## yttrium scandium aluminum oxide YSc2AlO [P4/mmm, tetragonal]
r²SCAN results
electrons per atom (filled shells, O 2p): 4.9
band centre from the Fermi level (filled shells, O 2p): -6.89 eV

## MnKCl2F [P4/mmm, tetragonal]
r2SCAN+U results
electrons per atom (filled shells, K 3p): 6.0
band centre from the valence band top (filled shells, K 3p): -12.24 eV
electrons per atom (filled shells, Mn 3d): 5.2
band centre from the valence band top (filled shells, Mn 3d): -2.17 eV
electrons per atom (filled shells, Cl 3p): 5.7
band centre from the valence band top (filled shells, Cl 3p): -2.18 eV

## SnSrSeS [Pmm2, orthorhombic]
r2SCAN+rVV10 results
electrons per atom (filled shells, Sn 5s): 1.9
band centre from the valence band top (filled shells, Sn 5s): -6.14 eV
electrons per atom (filled shells, Sn 5p): 1.8
electrons per atom (filled shells, Se 4p): 5.1
band centre from the valence band top (filled shells, Se 4p): -2.96 eV
electrons per atom (filled shells, S 3p): 4.9

## rubidium aluminum arsenide Rb3AlAs2 [Ibam, orthorhombic]
r2SCAN+rVV10 results
electrons per atom (filled shells, Rb 4p): 6.0
band centre from the valence band top (filled shells, Rb 4p): -12.31 eV
electrons per atom (filled shells, Al 3p): 1.9
electrons per atom (filled shells, As 4s): 1.6
band centre from the valence band top (filled shells, As 4s): -9.66 eV
electrons per atom (filled shells, As 4p): 4.4

## Ba4B2ON4 [Cmce, orthorhombic]
r²SCAN results
electrons per atom (filled shells, N 2p): 4.4
band centre from the valence band top (filled shells, N 2p): -1.91 eV

## C14H10N4O6 [P21/c]
r2SCAN+rVV10 results
electrons per atom (filled shells, N 2p): 2.7
band centre from the valence band top (filled shells, N 2p): -7.10 eV

## titanium vanadium molybdenum oxide TiV2MoO6 [R3, rhombohedral]
r2SCAN+U results
electrons per atom (filled shells, O 2p): 5.0
band centre from the valence band top (filled shells, O 2p): -4.98 eV

## MnTeSe [F-43m]
r²SCAN results
electrons per atom (filled shells, Se 4p): 4.6
band centre from the Fermi level (filled shells, Se 4p): -3.18 eV

## Pd4Au3Sn2 intermetallic [C2/m, monoclinic]
r²SCAN results
electrons per atom (filled shells, Pd 4d): 9.4
band centre from the Fermi level (filled shells, Pd 4d): -2.97 eV
electrons per atom (filled shells, Au 5d): 9.7
band centre from the Fermi level (filled shells, Au 5d): -4.68 eV
electrons per atom (filled shells, Sn 5s): 1.4
band centre from the Fermi level (filled shells, Sn 5s): -8.11 eV

## Ti3Ga2Sn [Cmmm]
r²SCAN results
electrons per atom (filled shells, Sn 5s): 1.3
band centre from the Fermi level (filled shells, Sn 5s): -8.40 eV
electrons per atom (filled shells, Sn 5p): 2.9
band centre from the Fermi level (filled shells, Sn 5p): -3.72 eV

## Sc8CTe4Se3 [R-3m, rhombohedral]
r²SCAN results
electrons per atom (filled shells, Te 5p): 4.7
band centre from the Fermi level (filled shells, Te 5p): -3.86 eV
electrons per atom (filled shells, Se 4p): 4.7
band centre from the Fermi level (filled shells, Se 4p): -5.20 eV

## BiSF [P63mc]
r²SCAN results
electrons per atom (filled shells, Bi 6s): 1.9
band centre from the valence band top (filled shells, Bi 6s): -9.59 eV
electrons per atom (filled shells, Bi 6p): 1.5
band centre from the valence band top (filled shells, Bi 6p): -3.54 eV
electrons per atom (filled shells, S 3p): 4.6
band centre from the valence band top (filled shells, S 3p): -2.01 eV

## Cs4BeBi2 [R-3m]
r2SCAN+rVV10 results
electrons per atom (filled shells, Cs 5p): 6.0
band centre from the valence band top (filled shells, Cs 5p): -9.59 eV
electrons per atom (filled shells, Bi 6s): 1.7
band centre from the valence band top (filled shells, Bi 6s): -9.48 eV
electrons per atom (filled shells, Bi 6p): 4.3
band centre from the valence band top (filled shells, Bi 6p): -0.75 eV

## lanthanum rhodium gold germanide La2Rh4AuGe3 [P-4m2, tetragonal]
r²SCAN results
electrons per atom (filled shells, Au 5d): 9.6
band centre from the Fermi level (filled shells, Au 5d): -4.93 eV
electrons per atom (filled shells, Ge 4s): 1.4
band centre from the Fermi level (filled shells, Ge 4s): -9.18 eV
electrons per atom (filled shells, Ge 4p): 2.7
band centre from the Fermi level (filled shells, Ge 4p): -3.49 eV

## LaSc2Ag2In2 intermetallic [R-3m, rhombohedral]
r²SCAN results
electrons per atom (filled shells, La 5d): 1.9
band centre from the Fermi level (filled shells, La 5d): -1.53 eV
electrons per atom (filled shells, La 4f): 0.1
band centre from the Fermi level (filled shells, La 4f): -0.71 eV
electrons per atom (filled shells, Sc 3d): 1.8
band centre from the Fermi level (filled shells, Sc 3d): -1.47 eV

## Sr2Ir2In3 intermetallic [C2/m, monoclinic]
r²SCAN results
electrons per atom (filled shells, Ir 5d): 8.4
band centre from the Fermi level (filled shells, Ir 5d): -2.04 eV
electrons per atom (filled shells, In 5s): 1.3
band centre from the Fermi level (filled shells, In 5s): -5.78 eV
electrons per atom (filled shells, In 5p): 2.3
band centre from the Fermi level (filled shells, In 5p): -2.81 eV

## AcH2F6 [C2/m, monoclinic]
r²SCAN results
electrons per atom (filled shells, Ac 6d): 0.8
band centre from the valence band top (filled shells, Ac 6d): -1.98 eV
electrons per atom (filled shells, Ac 5f): 0.3
band centre from the valence band top (filled shells, Ac 5f): -1.49 eV
electrons per atom (filled shells, H 1s): 0.3
band centre from the valence band top (filled shells, H 1s): -5.09 eV

## BaLaGa [P4/nmm]
r2SCAN+rVV10 results
electrons per atom (filled shells, Ga 4s): 1.4
band centre from the Fermi level (filled shells, Ga 4s): -5.74 eV
electrons per atom (filled shells, Ga 4p): 2.4
band centre from the Fermi level (filled shells, Ga 4p): -1.25 eV

## Rb3NaSi4 [P21/c]
r²SCAN results
electrons per atom (filled shells, Rb 4p): 6.0
band centre from the valence band top (filled shells, Rb 4p): -11.95 eV
electrons per atom (filled shells, Si 3p): 3.1
band centre from the valence band top (filled shells, Si 3p): -1.60 eV

## MgNiGa2 [Cmcm]
r²SCAN results
electrons per atom (filled shells, Ni 3d): 9.0
band centre from the Fermi level (filled shells, Ni 3d): -2.06 eV
electrons per atom (filled shells, Ga 4s): 1.2
band centre from the Fermi level (filled shells, Ga 4s): -6.63 eV
electrons per atom (filled shells, Ga 4p): 2.6
band centre from the Fermi level (filled shells, Ga 4p): -3.59 eV

## C10H10AgClN4O4S [P2_12_12, orthorhombic]
r2SCAN+rVV10 results
electrons per atom (filled shells, Cl 3p): 1.4
band centre from the valence band top (filled shells, Cl 3p): -8.02 eV

## potassium cobalt titanium sulfide KCoTiS3 [P2_1/m, monoclinic]
r²SCAN results
electrons per atom (filled shells, K 3p): 6.0
band centre from the valence band top (filled shells, K 3p): -14.45 eV
electrons per atom (filled shells, Co 3d): 7.6
band centre from the valence band top (filled shells, Co 3d): -2.50 eV
electrons per atom (filled shells, Ti 3d): 2.7
band centre from the valence band top (filled shells, Ti 3d): -3.11 eV

## yttrium ruthenium chloride Y6RuCl10 [P-1, triclinic]
r2SCAN+rVV10 results
electrons per atom (filled shells, Y 4d): 1.7
band centre from the valence band top (filled shells, Y 4d): -3.38 eV
electrons per atom (filled shells, Ru 4d): 7.4
band centre from the valence band top (filled shells, Ru 4d): -2.38 eV
electrons per atom (filled shells, Cl 3p): 5.4
band centre from the valence band top (filled shells, Cl 3p): -5.91 eV

## Pd3AuIn intermetallic [Cmcm, orthorhombic]
r²SCAN results
electrons per atom (filled shells, In 5p): 2.0
band centre from the Fermi level (filled shells, In 5p): -3.70 eV

## rubidium manganese palladium bromide Rb2MnPdBr6 [Fm-3m, cubic]
r2SCAN+U+rVV10 results
electrons per atom (filled shells, Br 4p): 5.6
band centre from the valence band top (filled shells, Br 4p): -2.04 eV

## TeO3 [Pnma]
r²SCAN results
electrons per atom (filled shells, Te 5s): 0.7
band centre from the valence band top (filled shells, Te 5s): -10.12 eV
electrons per atom (filled shells, Te 5p): 1.2
band centre from the valence band top (filled shells, Te 5p): -6.08 eV
electrons per atom (filled shells, O 2p): 5.0
band centre from the valence band top (filled shells, O 2p): -2.33 eV

## C12H13NO5 [P2_1, monoclinic]
r2SCAN+rVV10 results
electrons per atom (filled shells, N 2p): 3.6
band centre from the valence band top (filled shells, N 2p): -3.99 eV

## rubidium barium tin telluride Rb2BaSn2Te4 [C2/m, monoclinic]
r2SCAN+rVV10 results
electrons per atom (filled shells, Rb 4p): 6.0
band centre from the valence band top (filled shells, Rb 4p): -11.69 eV
electrons per atom (filled shells, Ba 5p): 6.0
band centre from the valence band top (filled shells, Ba 5p): -13.34 eV
electrons per atom (filled shells, Sn 5s): 1.7
band centre from the valence band top (filled shells, Sn 5s): -6.45 eV

## Nb3K2O5Cl7 [C2/c, monoclinic]
r²SCAN results
electrons per atom (filled shells, Cl 3p): 5.5
band centre from the valence band top (filled shells, Cl 3p): -1.16 eV

## Sc2FeGa8 intermetallic [P4/mmm, tetragonal]
r²SCAN results
electrons per atom (filled shells, Sc 3d): 2.1
band centre from the Fermi level (filled shells, Sc 3d): -2.34 eV
electrons per atom (filled shells, Fe 3d): 6.9
band centre from the Fermi level (filled shells, Fe 3d): -2.32 eV
electrons per atom (filled shells, Ga 4s): 1.1
band centre from the Fermi level (filled shells, Ga 4s): -6.66 eV

## zirconium nickel silicide Zr2Ni3Si4 [Cmce, orthorhombic]
r²SCAN results
electrons per atom (filled shells, Zr 4d): 3.3
band centre from the Fermi level (filled shells, Zr 4d): -2.86 eV
electrons per atom (filled shells, Ni 3d): 8.9
band centre from the Fermi level (filled shells, Ni 3d): -2.77 eV
electrons per atom (filled shells, Si 3p): 2.9
band centre from the Fermi level (filled shells, Si 3p): -4.34 eV

## AgLaSbF [P4/nmm, tetragonal]
r²SCAN results
electrons per atom (filled shells, La 5d): 1.6
band centre from the valence band top (filled shells, La 5d): -3.97 eV
electrons per atom (filled shells, La 4f): 0.2
band centre from the valence band top (filled shells, La 4f): -2.79 eV
electrons per atom (filled shells, Ag 4d): 9.8
band centre from the valence band top (filled shells, Ag 4d): -5.09 eV